Calculated properties

Calculations on the copper titanium telluride Cu2TiTe3 in C2/m, monoclinic with DFT (r2SCAN) yield a nearest-neighbour Cu–Te distance of 2.54 angstrom and a nearest-neighbour Ti–Te distance of 2.64 angstrom.
Calculations on LaSc2Cu9 in P63/mmc with DFT (r2SCAN) yield a nearest-neighbour spacing d(Cu–Cu) of 2.47 angstrom, a nearest-neighbour Sc–Cu distance of 2.87 angstrom and a nearest-neighbour La–Cu distance of 2.93 angstrom.
With DFT (r2SCAN), we obtain for the cobalt gold sulfide CoAuS2 in R-3m, rhombohedral a nearest-neighbour Co–S distance of 2.25 angstrom and a nearest-neighbour Au–S distance of 2.31 angstrom.
With DFT (r2SCAN), we obtain for the scandium cobalt antimonide Sc6CoSb2 in P-62m, hexagonal a nearest-neighbour Sc–Co distance of 2.65 angstrom and a nearest-neighbour Sc–Sb distance of 3.00 angstrom.
With r2SCAN+rVV10, we obtain for MgTe (magnesium telluride) in I4/m, tetragonal a nearest-neighbour Mg–Te distance of 2.75 angstrom.
Calculations on SrCaFe(PO4)2 in P-1 with r2SCAN+U yield a nearest-neighbour P–O distance of 1.52 angstrom, a nearest-neighbour Fe–O distance of 1.98 angstrom, a nearest-neighbour Ca–O distance of 2.28 angstrom and a nearest-neighbour Sr–O distance of 2.54 angstrom.
With r2SCAN+rVV10, we obtain for the vanadium telluride V3Te4 in P63/m, hexagonal a nearest-neighbour V–Te distance of 2.72 angstrom.
Calculations on Ac2RuO6H in P21/c with DFT (r2SCAN) yield a nearest-neighbour O–H distance of 1.21 angstrom, a nearest-neighbour Ru–O distance of 1.96 angstrom and a nearest-neighbour Ac–O distance of 2.51 angstrom.
With DFT (r2SCAN), we obtain for Rh4Ge3P in Pm a nearest-neighbour Rh–P distance of 2.34 angstrom and a nearest-neighbour Rh–Ge distance of 2.43 angstrom.
With DFT (r2SCAN), we obtain for W2Al3Ge in P1 a nearest-neighbour spacing d(Al–Al) of 2.61 angstrom, a nearest-neighbour Al–Ge distance of 2.62 angstrom, a nearest-neighbour W–Ge distance of 2.62 angstrom and a nearest-neighbour W–Al distance of 2.63 angstrom.
Calculations on intermetallic DyHg in Pm-3m, cubic with DFT (r2SCAN) yield a nearest-neighbour Dy–Hg distance of 3.19 angstrom.
Calculations on YRhCu4 in Cmmm with DFT (r2SCAN) yield a nearest-neighbour spacing d(Cu–Cu) of 2.42 angstrom, a nearest-neighbour Rh–Cu distance of 2.57 angstrom and a nearest-neighbour Y–Cu distance of 2.91 angstrom.